Calculated properties

Sr$_5$Ga$_5$Bi (P$\bar{6}$m2, hexagonal) was studied in DFT-r2SCAN, where its energy above the hull (EAH) equals 69 meV/atom, its cohesive energy per atom equals 2.93 eV atom⁻¹, its DOS(E$_F$) equals 0.14 per eV per atom, its γ$_{band}$ equals 3.6 mJ/(mol K²), its mass density equals 5.39 g cm⁻³ and its ΔE$_f$ with SOC equals -0.614 eV atom⁻¹.
Zr$_4$SnSi (P4/mcc, tetragonal) was studied in DFT-r2SCAN, where its energy above the hull (EAH) equals 63 meV/atom, its cohesive energy per atom equals 5.77 eV atom⁻¹, its DOS(E$_F$) equals 0.45 per eV per atom, its γ$_{band}$ equals 6.30 mJ/(mol K²), its mass density equals 6.69 g cm⁻³ and its ΔE$_f$ with SOC equals -0.654 eV atom⁻¹.
La$_2$Ni$_4$CuP$_3$ (P$\bar{4}$m2, tetragonal) was studied in DFT-r2SCAN, where its energy above the hull (EAH) equals 51 meV/atom, its cohesive energy per atom equals 4.96 eV atom⁻¹, its DOS(E$_F$) equals 0.48 per eV per atom, its γ$_{band}$ equals 11.3 mJ/(mol K²) and its mass density equals 7.23 g cm⁻³.
Within DFT-r2SCAN, Mn2Ru4GaGe (R-3m) is found to have an energy above the hull (EAH) of 0.0 meV/atom, a cohesive energy per atom of 5.15 eV atom⁻¹, a DOS(E$_F$) of 0.53 per eV per atom, a γ$_{band}$ of 10.08 mJ/(mol K²) and a mass density of 10.28 g cm⁻³.
Sc$_{12}$Ni$_5$Zn (Immm, orthorhombic) was studied in DFT-r2SCAN, where its energy above the hull (EAH) equals 13 meV/atom, its cohesive energy per atom equals 4.38 eV atom⁻¹, its DOS(E$_F$) equals 0.90 per eV per atom, its γ$_{band}$ equals 38.2 mJ/(mol K²) and its mass density equals 4.32 g cm⁻³.
Fe$_4$Pt$_5$Ga (P4/mmm, tetragonal) was studied in DFT-r2SCAN, where its energy above the hull (EAH) equals 30 meV/atom, its cohesive energy per atom equals 5.37 eV atom⁻¹, its DOS(E$_F$) equals 0.51 per eV per atom, its γ$_{band}$ equals 12.0 mJ/(mol K²), its mass density equals 14.99 g cm⁻³ and its ΔE$_f$ with SOC equals -0.366 eV atom⁻¹.
Within DFT-r2SCAN, LaRh6SiAs3 (P-6m2) is found to have an energy above the hull (EAH) of 0.0 meV/atom, a cohesive energy per atom of 5.40 eV atom⁻¹, a DOS(E$_F$) of 0.48 per eV per atom, a γ$_{band}$ of 12.4 mJ/(mol K²) and a mass density of 9.78 g cm⁻³.
MoNi3Pt12 (P4/mmm) was studied in DFT-r2SCAN, where its energy above the hull (EAH) equals 31 meV/atom, its cohesive energy per atom equals 5.62 eV atom⁻¹, its DOS(E$_F$) equals 1.04 per eV per atom, its γ$_{band}$ equals 39.2 mJ/(mol K²), its mass density equals 18.66 g cm⁻³ and its ΔE$_f$ with SOC equals -0.127 eV atom⁻¹.
Within DFT-r2SCAN, ScFe$_6$Al$_6$ (Immm, orthorhombic) is found to have an energy above the hull (EAH) of 0.0 meV/atom, a cohesive energy per atom of 4.46 eV atom⁻¹, a DOS(E$_F$) of 0.43 per eV per atom, a γ$_{band}$ of 13.3 mJ/(mol K²) and a mass density of 5.04 g cm⁻³.
Within DFT-r2SCAN, CuCrIrO$_6$ (P$\bar{3}$1c, trigonal) is found to have an energy above the hull (EAH) of 154 meV/atom, a cohesive energy per atom of 4.63 eV atom⁻¹, a DOS(E$_F$) of 0.17 per eV per atom, a γ$_{band}$ of 3.69 mJ/(mol K²), a mass density of 7.31 g cm⁻³ and a ΔE$_f$ with SOC of -1.137 eV atom⁻¹.
YMg$_4$Pd$_{15}$ (P4/mmm, tetragonal) was studied in DFT-r2SCAN, where its energy above the hull (EAH) equals 15 meV/atom, its cohesive energy per atom equals 4.16 eV atom⁻¹, its DOS(E$_F$) equals 0.86 per eV per atom, its γ$_{band}$ equals 40.4 mJ/(mol K²) and its mass density equals 9.48 g cm⁻³.
NaNpPd$_2$P$_2$ (P$\bar{3}$m1, trigonal) was studied in DFT-r2SCAN, where its energy above the hull (EAH) equals 0.0 meV/atom, its cohesive energy per atom equals 4.28 eV atom⁻¹, its DOS(E$_F$) equals 0.39 per eV per atom, its γ$_{band}$ equals 5.52 mJ/(mol K²), its mass density equals 7.56 g cm⁻³ and its ΔE$_f$ with SOC equals -0.856 eV atom⁻¹.
Mg$_3$Au$_2$Zn$_7$ (R$\bar{3}$m, rhombohedral) was studied in DFT-r2SCAN, where its energy above the hull (EAH) equals 38 meV/atom, its cohesive energy per atom equals 2.07 eV atom⁻¹, its DOS(E$_F$) equals 0.20 per eV per atom, its γ$_{band}$ equals 5.8 mJ/(mol K²), its mass density equals 7.78 g cm⁻³ and its ΔE$_f$ with SOC equals -0.225 eV atom⁻¹.
La$_4$FeSn (P$\bar{1}$, triclinic) was studied in DFT-r2SCAN, where its energy above the hull (EAH) equals 95 meV/atom, its cohesive energy per atom equals 4.22 eV atom⁻¹, its DOS(E$_F$) equals 0.72 per eV per atom, its γ$_{band}$ equals 10.26 mJ/(mol K²), its mass density equals 6.44 g cm⁻³ and its ΔE$_f$ with SOC equals -0.277 eV atom⁻¹.
Ti3Fe8Pt (P3m1) was studied in DFT-r2SCAN, where its energy above the hull (EAH) equals 55 meV/atom, its cohesive energy per atom equals 4.98 eV atom⁻¹, its DOS(E$_F$) equals 0.74 per eV per atom, its γ$_{band}$ equals 21.0 mJ/(mol K²), its mass density equals 8.27 g cm⁻³ and its ΔE$_f$ with SOC equals -0.221 eV atom⁻¹.
Ca$_2$Au$_2$Sn (P4/mbm, tetragonal) was studied in DFT-r2SCAN, where its energy above the hull (EAH) equals 46 meV/atom, its cohesive energy per atom equals 3.64 eV atom⁻¹, its DOS(E$_F$) equals 0.35 per eV per atom, its γ$_{band}$ equals 4.15 mJ/(mol K²), its mass density equals 8.14 g cm⁻³ and its ΔE$_f$ with SOC equals -0.785 eV atom⁻¹.
Ag$_2$AlTe$_3$ (Cc, monoclinic) was studied in r²SCAN+rVV10, where its energy above the hull (EAH) equals 61 meV/atom, its cohesive energy per atom equals 3.16 eV atom⁻¹, its DOS(E$_F$) equals 0.54 per eV per atom, its γ$_{band}$ equals 7.62 mJ/(mol K²), its mass density equals 5.71 g cm⁻³ and its ΔE$_f$ with SOC equals -0.223 eV atom⁻¹.
Within DFT-r2SCAN, Y$_3$NiRu (Pmmn, orthorhombic) is found to have an energy above the hull (EAH) of 70 meV/atom, a cohesive energy per atom of 4.94 eV atom⁻¹, a DOS(E$_F$) of 0.78 per eV per atom, a γ$_{band}$ of 9.15 mJ/(mol K²) and a mass density of 6.21 g cm⁻³.
PdRh3Te6 (R3) was studied in DFT-r2SCAN, where its energy above the hull (EAH) equals 63 meV/atom, its cohesive energy per atom equals 3.79 eV atom⁻¹, its DOS(E$_F$) equals 0.59 per eV per atom, its γ$_{band}$ equals 14.0 mJ/(mol K²), its mass density equals 8.28 g cm⁻³ and its ΔE$_f$ with SOC equals -0.379 eV atom⁻¹.
BaScZn$_4$ (P6/mmm, hexagonal) was studied in DFT-r2SCAN, where its energy above the hull (EAH) equals 0.0 meV/atom, its cohesive energy per atom equals 2.34 eV atom⁻¹, its DOS(E$_F$) equals 0.46 per eV per atom, its γ$_{band}$ equals 6.48 mJ/(mol K²) and its mass density equals 5.51 g cm⁻³.
Within DFT-r2SCAN, Sc$_3$Mn$_2$Ga$_9$ (Immm, orthorhombic) is found to have an energy above the hull (EAH) of 13 meV/atom, a cohesive energy per atom of 3.62 eV atom⁻¹, a DOS(E$_F$) of 0.32 per eV per atom, a γ$_{band}$ of 10.6 mJ/(mol K²) and a mass density of 6.23 g cm⁻³.
Within DFT-r2SCAN, NiCu$_3$ (Cmmm, orthorhombic) is found to have an energy above the hull (EAH) of 61 meV/atom, a cohesive energy per atom of 4.02 eV atom⁻¹, a DOS(E$_F$) of 0.45 per eV per atom, a γ$_{band}$ of 4.24 mJ/(mol K²) and a mass density of 9.24 g cm⁻³.
ScRh$_3$P$_2$ (C2/m, monoclinic) was studied in DFT-r2SCAN, where its energy above the hull (EAH) equals 46 meV/atom, its cohesive energy per atom equals 5.59 eV atom⁻¹, its DOS(E$_F$) equals 0.28 per eV per atom, its γ$_{band}$ equals 4.02 mJ/(mol K²) and its mass density equals 7.84 g cm⁻³.
Zr$_2$Ta$_3$W (R$\bar{3}$m, rhombohedral) was studied in DFT-r2SCAN, where its energy above the hull (EAH) equals 46 meV/atom, its cohesive energy per atom equals 7.20 eV atom⁻¹, its DOS(E$_F$) equals 1.48 per eV per atom, its γ$_{band}$ equals 20.94 mJ/(mol K²), its mass density equals 12.73 g cm⁻³ and its ΔE$_f$ with SOC equals 0.002 eV atom⁻¹.
Ba$_3$Ag$_2$Ga$_2$ (C2/m, monoclinic) was studied in DFT-r2SCAN, where its energy above the hull (EAH) equals 53 meV/atom, its cohesive energy per atom equals 2.85 eV atom⁻¹, its DOS(E$_F$) equals 0.84 per eV per atom, its γ$_{band}$ equals 13.79 mJ/(mol K²) and its mass density equals 5.46 g cm⁻³.
Within DFT-r2SCAN, Sc$_3$Zr (Pmm2, orthorhombic) is found to have an energy above the hull (EAH) of 26 meV/atom, a cohesive energy per atom of 4.42 eV atom⁻¹, a DOS(E$_F$) of 1.18 per eV per atom, a γ$_{band}$ of 11.08 mJ/(mol K²) and a mass density of 3.86 g cm⁻³.
Within DFT-r2SCAN, Hf5TiIn6 (Immm) is found to have an energy above the hull (EAH) of 4 meV/atom, a cohesive energy per atom of 4.50 eV atom⁻¹, a DOS(E$_F$) of 0.59 per eV per atom, a γ$_{band}$ of 16.6 mJ/(mol K²), a mass density of 10.74 g cm⁻³ and a ΔE$_f$ with SOC of -0.257 eV atom⁻¹.
K2Pt3PuO12 (R-3m) was studied in DFT-r2SCAN, where its energy above the hull (EAH) equals 93 meV/atom, its cohesive energy per atom equals 4.32 eV atom⁻¹, its DOS(E$_F$) equals 0.09 per eV per atom, its γ$_{band}$ equals 3.8 mJ/(mol K²), its mass density equals 6.82 g cm⁻³ and its ΔE$_f$ with SOC equals -1.263 eV atom⁻¹.
Within r²SCAN+rVV10, Ag2ZnGeTe4 (I-42m) is found to have an energy above the hull (EAH) of 30 meV/atom, a cohesive energy per atom of 2.91 eV atom⁻¹, a DOS(E$_F$) of 0.03 per eV per atom, a γ$_{band}$ of 0.56 mJ/(mol K²), a mass density of 5.97 g cm⁻³ and a ΔE$_f$ with SOC of -0.148 eV atom⁻¹.
Within DFT-r2SCAN, Ba$_2$Ag$_3$GaGe$_4$ (P$\bar{4}$m2, tetragonal) is found to have an energy above the hull (EAH) of 71 meV/atom, a cohesive energy per atom of 3.44 eV atom⁻¹, a DOS(E$_F$) of 0.42 per eV per atom, a γ$_{band}$ of 9.9 mJ/(mol K²) and a mass density of 6.93 g cm⁻³.
Sr$_2$Ag$_3$ZnIn$_4$ (P$\bar{4}$m2, tetragonal) was studied in DFT-r2SCAN, where its energy above the hull (EAH) equals 47 meV/atom, its cohesive energy per atom equals 2.67 eV atom⁻¹, its DOS(E$_F$) equals 0.45 per eV per atom, its γ$_{band}$ equals 10.6 mJ/(mol K²) and its mass density equals 6.77 g cm⁻³.
Within DFT-r2SCAN, Ti3Ag (P4/nmm) is found to have an energy above the hull (EAH) of 59 meV/atom, a cohesive energy per atom of 4.20 eV atom⁻¹, a DOS(E$_F$) of 1.04 per eV per atom, a γ$_{band}$ of 9.80 mJ/(mol K²) and a mass density of 6.06 g cm⁻³.